Calculated properties

calcium vanadium oxide (CaV4O6) in P21/m / r2SCAN+U / elastic constant (C46): -1.3 GPa